Crystal & Symmetry & Functional & Result \\
\hline
C4H8N2O4 & C2/m & HSE06+D3(BJ) & volume of the unit cell (36 atoms) 335.5 Å³ \\
hexagonal Ni2Sc3Si4 & No. 189 & PBE & volume of the unit cell 143.3 Å³; number of formula units Z 1 \\
hexagonal AuMgZr & No. 189 & HSE06 & volume of the unit cell (9 atoms) 178.7 Å³ \\
RbGeBr3 & Pna21 & r2SCAN+rVV10 & volume of the unit cell (20 atoms) 677.4 Å³ \\